{"compound": "InAg₂SbO₆", "space_group": "Pnnn", "method": "PET-OMat, harmonic, at constant volume, on a structure that the potential relaxed and DFT didn't", "harmonic heat capacity at 298 K by a learned potential [J/(mol K)]": 207}